Calculations on RbY2TlSe4 in P-6m2 with DFT-PBEsol yield a c13 of 26.06 GPa, a c33 of 74.89 GPa, a c44 of 24.75 GPa, a Voigt-Reuss-Hill Poisson ratio ν_VRH of 0.259, an aggregate compressional wave velocity VP of 3.596 km/s and a polycrystalline transverse sound velocity of 2.050 km/s.
Calculations on trigonal RbLiTeBr6 in No. 149 with PBEsol+D3 (remark: doubtful: it relaxed to a cell whose proportions differ from the given one's by over 8%) yield a c13 of 11.10 GPa, a c33 of 17.44 GPa, a c44 of 5.63 GPa, a Voigt-Reuss-Hill Poisson ratio ν_VRH of 0.387, an aggregate compressional wave velocity VP of 2.361 km/s and a polycrystalline transverse sound velocity of 1.012 km/s.
With DFT-PBEsol, we obtain for rhombohedral Y2SiSe in No. 166 a c13 of 52.72 GPa, a c33 of 120.9 GPa, a c44 of 64.88 GPa, a Voigt-Reuss-Hill Poisson ratio ν_VRH of 0.259, an aggregate compressional wave velocity VP of 5.091 km/s and a polycrystalline transverse sound velocity of 2.902 km/s.
Calculations on hexagonal CeNiAs in No. 194 with DFT-PBEsol yield a c13 of 67.34 GPa, a c33 of 158.2 GPa, a c44 of 59.25 GPa, a largest local magnetic moment (spin contribution) of 0.586 μB, a Voigt-Reuss-Hill Poisson ratio ν_VRH of 0.298 and an aggregate compressional wave velocity VP of 4.786 km/s.
With DFT (LDA), we obtain for tetragonal PoCl2 in No. 123 (starting symmetry: Pmmm) a c13 of 38.82 GPa, a c33 of 91.18 GPa, a c44 of 1.00 GPa, a relative energy E_rel (reference: P4/mmm structure) of 2.01 meV per atom and a Voigt-Reuss-Hill Poisson ratio ν_VRH of 0.416.
Calculations on tetragonal HfCuAl2 in No. 123 with DFT-PBEsol yield a c13 of 80.60 GPa, a c33 of 205.1 GPa, a c44 of 97.93 GPa, a free-carrier plasma energy averaged over all directions of 5.053 eV, an in-plane Drude plasma frequency of 4.838 eV and a ħω_p,c of 5.456 eV.
With DFT-PBEsol, we obtain for tetragonal Au2AgCu in No. 123 a c13 of 150.3 GPa, a c33 of 172.3 GPa, a c44 of 63.36 GPa, a free-carrier plasma energy averaged over all directions of 8.243 eV, an in-plane Drude plasma frequency of 8.534 eV and a ħω_p,c of 7.627 eV.
Calculations on TaVIr2 in I-4m2 with DFT-PBEsol yield a c13 of 220.1 GPa, a c33 of 416.2 GPa, a c44 of 121.1 GPa, a Voigt-Reuss-Hill Poisson ratio ν_VRH of 0.343, an aggregate compressional wave velocity VP of 4.996 km/s and a polycrystalline transverse sound velocity of 2.442 km/s.